Computed values

AgSbTe [No. 62] / r2SCAN meta-GGA / conventional cell volume (Z = 4) 400.1 Å³
hexagonal InGaO3 [P63/mmc] / RPBE / unit cell volume (10 atoms) 122.9 Å³
RbKSe [No. 62] / r2SCAN meta-GGA / volume of the unit cell (12 atoms) 433.8 Å³
ordered NiCuGa0.25Al1.75 [No. 123] / r2SCAN meta-GGA / volume of the conventional unit cell (16 atoms) 197.3 Å³